Formula	Symmetry	Method	Wavelength of the dip in R(λ) [nm]	Minimum reflectance of the dip [%]
Sc-Mg-Pd compound Sc<sub>3</sub>Mg<sub>2</sub>Pd<sub>3</sub>	Immm	r²SCAN	410	27